Calculated properties

Crystal  Space group  Method  Remark  K/μ  Longitudinal sound velocity [km s⁻¹]  Transverse elastic wave velocity vt [km s⁻¹]  Average sound velocity [km s⁻¹]  T_Debye [K]  κph,min [W m⁻¹ K⁻¹]
Ba3Nb5O15  P4/mbm  DFT (r2SCAN)  metallic, and in good metals electrons carry most of the heat  1.73  7.21  4.12  4.58  568  1.5
HfTa3Ni2  Fmm2  DFT (r2SCAN)  metallic, and in good metals electrons carry most of the heat  3.47  4.42  2.02  2.27  269  0.74
LaCuMgSe3  P21/m  DFT (r2SCAN)  -  1.88  4.23  2.36  2.63  275  0.62
Ba3V2S8  R-3m  r2SCAN+rVV10  -  2.28  4.30  2.26  2.53  255  0.56